First-principles data

Formula	Space group	Method	Result
rhombohedral ordered AlP$_{0.25}$Sb$_{0.75}$	R3m	GGA-PBEsol	unit cell volume (hexagonal axes) 647.3 Å³; number of atoms in the cell 24
Ga2NP	R3m	GGA-PBEsol	unit cell volume (hexagonal axes, Z = 3) 186.5 Å³
rhombohedral HfVCSi	R3m	GGA-PBEsol	unit cell volume (hexagonal axes, Z = 3) 160.4 Å³
Au3ScCl6	R-3	r²SCAN+rVV10	unit cell volume (hexagonal axes) 717.0 Å³; number of atoms in the cell 30
hexagonal Y$_{3}$Ir$_{2}$In$_{3}$	P$\bar{6}$2m	r²SCAN	unit cell volume 183.0 Å³; number of atoms in the cell 8; volume per atom 22.88 Å³
orthorhombic YTe$_{3}$	Cmcm	vdW-DF3-opt2	unit cell volume 476.3 Å³; number of formula units Z 4
tetragonal SnPbSi$_{6}$	P$\bar{4}$2m	GGA-PBEsol	unit cell volume 192.4 Å³; number of formula units Z 1
monoclinic Nb$_{2}$VS$_{6}$	C2/m	r²SCAN+rVV10	unit cell volume 358.0 Å³; number of atoms in the cell 18
monoclinic LaRuF$_{7}$	P2$_{1}$/c	r²SCAN+rVV10	unit cell volume (Z = 4) 464.8 Å³
AuHg2GaS4	I-42m	HSE	unit cell volume (Z = 2) 376.8 Å³; volume per atom 23.55 Å³
monoclinic BaNb$_{2}$O$_{6}$	C2/m	AM05	unit cell volume (18 atoms) 281.6 Å³; volume per atom 15.64 Å³
hexagonal RbAlAsH	P6$_{3}$mc	GGA-PBEsol	unit cell volume (8 atoms) 183.2 Å³
triclinic (H$_{3}$O)Cs$_{2}$(HSO$_{4}$)(SO$_{4}$)·H$_{2}$O	P1	r²SCAN	unit cell volume (Z = 1) 349.6 Å³
γ-Be$_{2}$(BO$_{3}$)F	-	GGA-PBE	unit cell volume (hexagonal axes) 218.6 Å³; number of atoms in the cell 21; volume per atom 10.41 Å³
monoclinic In$_{6}$Ga	P2$_{1}$/c	r²SCAN	unit cell volume 721.6 Å³; number of formula units Z 4
monoclinic Ag$_{2}$Ga$_{2}$Se$_{3}$S	C2	HSE06+D3	unit cell volume 369.0 Å³; number of formula units Z 2
tetragonal Sc$_{2}$SnO$_{2}$	I4/mmm	r²SCAN	unit cell volume 170.8 Å³; number of formula units Z 2
triclinic PtTiF$_{7}$	P$\bar{1}$	r²SCAN+rVV10	unit cell volume 995.8 Å³; number of atoms in the cell 72; volume per atom 13.83 Å³
V3Ni5	Cmmm	r²SCAN	unit cell volume (Z = 2) 181.4 Å³; volume per atom 11.34 Å³
monoclinic Zn$_{4}$PSeSCl	Pc	HSE	unit cell volume (16 atoms) 353.1 Å³; volume per atom 22.07 Å³
triclinic MgZnSi$_{2}$Sb$_{3}$P	P1	HSE	unit cell volume 210.4 Å³; number of formula units Z 1
hexagonal graphite (C)	-	optB88-vdW	unit cell volume (4 atoms) 35.32 Å³; volume per atom 8.830 Å³
GaB3N2Sb2	R3m	rev-vdW-DF2	unit cell volume (hexagonal axes) 333.9 Å³; number of formula units Z 3
NdRh2Sb2	P4/nmm	r²SCAN	unit cell volume (Z = 2) 213.7 Å³